First-principles data

With DFT (r2SCAN), we obtain for Ti6IrAu (Pm-3) a titanium 3d density of states at the Fermi energy per eV per titanium atom of 0.77, an iridium 5d density of states at the Fermi energy per eV per iridium atom of 0.25 and a gold 5d density of states at the Fermi energy per eV per gold atom of 0.086. Calculations on tetragonal LaRhIrGe2 (P4/nmm) with DFT (r2SCAN) yield a lanthanum 5d density of states at the Fermi energy per eV per lanthanum atom of 0.70, a lanthanum 4f density of states at the Fermi energy per eV per lanthanum atom of 0.091, a rhodium 4d density of states at the Fermi energy per eV per rhodium atom of 0.43, an iridium 5d density of states at the Fermi energy per eV per iridium atom of 0.54, a germanium 4s density of states at the Fermi energy per eV per germanium atom of 0.056 and a germanium 4p density of states at the Fermi energy per eV per germanium atom of 0.38. With DFT (r2SCAN), we obtain for monoclinic NbWMo4 (C2/m) a niobium 4d density of states at the Fermi energy per eV per niobium atom of 0.41, a tungsten 5d density of states at the Fermi energy per eV per tungsten atom of 0.39 and a molybdenum 4d density of states at the Fermi energy per eV per molybdenum atom of 0.40. Calculations on orthorhombic Pd2Bi2Te (Cmc21) with DFT (r2SCAN) yield a palladium 4d density of states at the Fermi energy per eV per palladium atom of 0.21, a bismuth 6s density of states at the Fermi energy per eV per bismuth atom of 0.035, a bismuth 6p density of states at the Fermi energy per eV per bismuth atom of 0.43, a tellurium 5s density of states at the Fermi energy per eV per tellurium atom of 0.039 and a tellurium 5p density of states at the Fermi energy per eV per tellurium atom of 0.41.